Computed values

With r2SCAN, we obtain for TiIrSn in F-43m a total spin moment per formula unit of 1.0 μB. With r2SCAN+rVV10, we obtain for cubic CaLiSb in F-43m a magnetic moment of 0.00 μB/formula unit. Calculations on ScHfNi2Pb2 in P-4m2 with r2SCAN yield a net magnetic moment of 0.00 μB/formula unit. Calculations on AgMoPO4F2 in P-1 with r2SCAN+rVV10 (remark: the magnetic order is undecided) yield a total spin moment of 0.60 μB/formula unit. Calculations on TiNbN2 in R-3m with r2SCAN yield a net magnetic moment per formula unit of 0.00 μB. With PBE, we obtain for orthorhombic K3NaO2 in Ibam a magnetic moment of 0.00 μB/formula unit. Calculations on cubic Cr4PtRu in F-43m with r2SCAN yield a net moment of 0.00 μB per formula unit. Calculations on orthorhombic FeO6PtRu2 in Cmmm with PBE+U yield a magnetic moment of 0.00 μB/formula unit. With PBEsol, we obtain for orthorhombic AgCoPdPt in Pmmm (remark: another spin order may be lower) a net moment of 2.67 μB per formula unit. With r2SCAN, we obtain for Ag4SeS in Amm2 a total spin moment per formula unit of 0.00 μB. Calculations on alpha-LiAlO2 in R-3m with r2SCAN+rVV10 yield a net moment per formula unit of 0.00 μB. Calculations on CdBi2Se in R-3m with r2SCAN+rVV10 yield a total spin moment per formula unit of 0.00 μB. With PBEsol, we obtain for PrCo2B2 in I4/mmm (remark: other calculations of this phase find no net moment) a total spin moment of 1.79 μB/formula unit. With r2SCAN+rVV10, we obtain for cubic Au2S in Pn-3m a total spin moment per formula unit of 0.00 μB. Calculations on rhombohedral Co2Ni3Pt in R-3m with OFR2 yield a net magnetic moment per formula unit of 5.95 μB. Calculations on monoclinic Cu2Fe4K4O9 in C2 with r2SCAN yield a net moment of 0.00 μB/formula unit. With r2SCAN+U, we obtain for rhombohedral O7PbV2 in R-3 a net magnetic moment of 0.00 μB per formula unit. With r2SCAN, we obtain for hexagonal C2Cr4GaP in P-6m2 a magnetic moment of 0.17 μB/formula unit. Calculations on tetragonal AlCaLiO4Zn in I-4 with r2SCAN yield a magnetic moment of 0.00 μB per formula unit. With N12, we obtain for orthorhombic Fe3Ir2Ni6Pd in Pmm2 (remark: another spin order may be lower) a magnetic moment of 12.40 μB per formula unit. With r2SCAN, we obtain for tetragonal CdS2Zn in I-42d a total spin moment of 0.00 μB per formula unit. Calculations on monoclinic FeIr4Ru in P2/m with LDA (remark: another spin order may be lower) yield a total spin moment of 1.70 μB/formula unit. With r2SCAN, we obtain for orthorhombic AgKO2 in Pmmm a total spin moment of 0.00 μB per formula unit. With HSEsol, we obtain for LiCuIn2Te4 in I-4 a total spin moment of 0.00 μB/formula unit.